Computed values

CuP2 (P21/c) was studied in DD-r²SCANH with spin-orbit coupling, where its excess of the smallest direct bandgap over the fundamental bandgap at the DD-r2SCANH level equals 0.03 eV. Within hybrid DFT (HSE06), monoclinic Sr$_2$CrUO$_6$ (P2$_1$/c, No. 14) is found to have a calculated band gap E$_g$ of 3.8 eV. rhombohedral Ag$_3$HgRu$_4$O$_{12}$ (R3, No. 146) was studied in DFT (r2SCAN) (remark: the magnetic order is undecided), where its saturation magnetisation μ_0M_s equals 0.01 T, its modulus of the electron spin polarization P(E$_F$) equals 7 % and its energetic preference for ferromagnetism over the lowest-lying alternative ordering equals -76 meV per magnetic atom. A Te$_{\mathrm{As}}$ center (4-fold site) in orthorhombic Ca$_2$AgCu$_4$As$_3$ (C222, No. 21) (1/9 substitution) was studied in PET-OMat-S (machine-learned potential), where its substitution energy E$_{sub}$ equals 0.0 eV. Hf3Zn5 (Cmcm) was studied in DFT (r2SCAN), where its Hf 5d orbital occupancy per atom equals 3.6, its barycentre of the filled part of the Hf 5d band referenced to the Fermi energy equals -1.82 eV, its Zn 3d orbital occupancy per atom equals 9.9 and its barycentre of the filled part of the Zn 3d band referenced to the Fermi energy equals -7.38 eV. Within DFT (r2SCAN), orthorhombic Cs$_2$UO$_2$(P$_2$O$_7$) (Pmmn, No. 59) is found to have a m$_h$* (∥ b) of 4.7 m_0, a hole effective mass along the a axis of 11 m_0 and a hole effective mass along c of 13 m_0. Sr2In3Bi3 (Pmmm) was studied in r²SCAN+rVV10, where its absorption cross section per particle volume (C$_{abs}$/V) for a small sphere immersed in water, 400 to 700 nm equals 14 μm²/μm³ and its absorption cross section per particle volume (C$_{abs}$/V) for a small sphere immersed in water, 700 to 1350 nm equals 2.8 μm²/μm³. Within r²SCAN+rVV10 with HSE06 band edges, Nb(110) on ZrO2-ended BaZrO3(001) (cubic perovskite structure) is found to have a Schottky barrier Φ$_n$ of 0.88 eV.